{"formula": "Sr2PtCmO6", "sg": "P21/c, no. 14", "xc": "r2SCAN meta-GGA", "Pt-projected spin moment magnitude from a calculation with spin-orbit coupling [μ_B]": 0.11, "Cm-site μ_spin magnitude (incl. SO coupling) [μ_B]": 5.69, "net spin magnetisation including spin-orbit coupling [μB per formula unit]": 5.91}
{"formula": "francium sodium iridium oxide (Fr2Na2IrO4)", "sg": "C2/m, no. 12", "xc": "r2SCAN meta-GGA", "Ir-projected spin moment magnitude from a calculation with spin-orbit coupling [μ_B]": 1.13, "O-projected spin moment magnitude from a calculation with spin-orbit coupling [μ_B]": 0.26}
{"formula": "manganese iridium germanide (MnIrGe)", "sg": "P-62m, no. 189", "xc": "r2SCAN meta-GGA", "Mn-projected spin moment magnitude from a calculation with spin-orbit coupling [μ_B]": 3.93, "Ir-projected spin moment magnitude from a calculation with spin-orbit coupling [μ_B]": 0.17, "net spin magnetisation including spin-orbit coupling [μB per formula unit]": 4.03}
{"formula": "magnesium indium neptunium bromide (MgInNpBr6)", "sg": "P-31c, no. 163", "xc": "r²SCAN+U", "Np-projected spin moment magnitude from a calculation with spin-orbit coupling [μ_B]": 3.65, "net spin magnetisation including spin-orbit coupling [μB per formula unit]": 3.88}
{"formula": "half-Heusler MnIrSb", "sg": "F-43m", "xc": "r2SCAN meta-GGA", "Mn-projected spin moment magnitude from a calculation with spin-orbit coupling [μ_B]": 3.79, "Ir-projected spin moment magnitude from a calculation with spin-orbit coupling [μ_B]": 0.17, "net spin magnetisation including spin-orbit coupling [μB per formula unit]": 3.43}
{"formula": "barium protactinium bromide (BaPaBr6)", "sg": "C2/m, no. 12", "xc": "r²SCAN+rVV10", "Pa-projected spin moment magnitude from a calculation with spin-orbit coupling [μ_B]": 0.89, "net spin magnetisation including spin-orbit coupling [μB per formula unit]": 0.94}
{"formula": "thallium barium osmium oxide (TlBa2OsO6)", "sg": "C2/m, no. 12", "xc": "r2SCAN meta-GGA", "Os-projected spin moment magnitude from a calculation with spin-orbit coupling [μ_B]": 0.37}
{"formula": "lithium cerium thorium selenide (Li3Ce2ThSe6)", "sg": "C2/m, no. 12", "xc": "r2SCAN meta-GGA", "Ce-projected spin moment magnitude from a calculation with spin-orbit coupling [μ_B]": 1.07}
{"formula": "rubidium lanthanum uranium telluride (Rb2LaUTe4)", "sg": "P2/m, no. 10", "xc": "r²SCAN+rVV10", "U-projected spin moment magnitude from a calculation with spin-orbit coupling [μ_B]": 2.66, "net spin magnetisation including spin-orbit coupling [μB per formula unit]": 2.89}
{"formula": "chromium rhodium tin oxide (CrRhSnO6)", "sg": "P42nm, no. 102", "xc": "r2SCAN meta-GGA", "Cr-projected spin moment magnitude from a calculation with spin-orbit coupling [μ_B]": 1.85, "Rh-projected spin moment magnitude from a calculation with spin-orbit coupling [μ_B]": 0.52, "net spin magnetisation including spin-orbit coupling [μB per formula unit]": 1.01}
{"formula": "magnesium cadmium plutonium oxide (MgCdPu2O8)", "sg": "Cmmm, no. 65", "xc": "r²SCAN+U", "Pu-projected spin moment magnitude from a calculation with spin-orbit coupling [μ_B]": 1.81}
{"formula": "cobalt platinum arsenide (CoPt5As)", "sg": "P4/mmm, no. 123", "xc": "r2SCAN meta-GGA", "Co-projected spin moment magnitude from a calculation with spin-orbit coupling [μ_B]": 2.41}
{"formula": "Cs3NpSb2Te6", "sg": "C2/m", "xc": "r²SCAN+rVV10", "Np-projected spin moment magnitude from a calculation with spin-orbit coupling [μ_B]": 3.71}
{"formula": "Tl2ReCl5F", "sg": "I4mm, no. 107", "xc": "r²SCAN+rVV10", "Re-projected spin moment magnitude from a calculation with spin-orbit coupling [μ_B]": 1.29}
{"formula": "RhPtAu2 intermetallic", "sg": "P4mm, no. 99", "xc": "r2SCAN meta-GGA", "Rh-projected spin moment magnitude from a calculation with spin-orbit coupling [μ_B]": 0.93, "Pt-projected spin moment magnitude from a calculation with spin-orbit coupling [μ_B]": 0.34}
{"formula": "barium copper iridium oxide (BaCuIrO5)", "sg": "C2/c, no. 15", "xc": "r²SCAN+U", "Cu-projected spin moment magnitude from a calculation with spin-orbit coupling [μ_B]": 0.57, "Ir-projected spin moment magnitude from a calculation with spin-orbit coupling [μ_B]": 0.89}
{"formula": "chromium platinum boride (CrPtB)", "sg": "Cmcm, no. 63", "xc": "r2SCAN meta-GGA", "Cr-projected spin moment magnitude from a calculation with spin-orbit coupling [μ_B]": 2.29}
{"formula": "Ta3VRu4 intermetallic", "sg": "Pmmm, no. 47", "xc": "r2SCAN meta-GGA", "V-projected spin moment magnitude from a calculation with spin-orbit coupling [μ_B]": 1.74}
{"formula": "K4Sc3UTe8", "sg": "R-3m", "xc": "r²SCAN+rVV10", "U-projected spin moment magnitude from a calculation with spin-orbit coupling [μ_B]": 2.57, "net spin magnetisation including spin-orbit coupling [μB per formula unit]": 2.88}
{"formula": "Fr2MnV2O6Br2", "sg": "Cmm2, no. 35", "xc": "r²SCAN+U", "Mn-projected spin moment magnitude from a calculation with spin-orbit coupling [μ_B]": 4.06}
{"formula": "MnPt3 intermetallic", "sg": "P63/mmc, no. 194", "xc": "r2SCAN meta-GGA", "Mn-projected spin moment magnitude from a calculation with spin-orbit coupling [μ_B]": 4.03, "net spin magnetisation including spin-orbit coupling [μB per formula unit]": 4.37}
{"formula": "Rh2Pt8Ag", "sg": "C2/m", "xc": "r2SCAN meta-GGA", "Rh-projected spin moment magnitude from a calculation with spin-orbit coupling [μ_B]": 0.77, "Pt-projected spin moment magnitude from a calculation with spin-orbit coupling [μ_B]": 0.21, "net spin magnetisation including spin-orbit coupling [μB per formula unit]": 3.14}
{"formula": "barium bismuth ruthenium oxide (Ba3BiRu2O9)", "sg": "C2/c, no. 15", "xc": "r2SCAN meta-GGA", "Ru-projected spin moment magnitude from a calculation with spin-orbit coupling [μ_B]": 1.38}
{"formula": "YNiPuO6", "sg": "P-31c", "xc": "r²SCAN+U", "Ni-projected spin moment magnitude from a calculation with spin-orbit coupling [μ_B]": 1.67, "Pu-projected spin moment magnitude from a calculation with spin-orbit coupling [μ_B]": 1.15}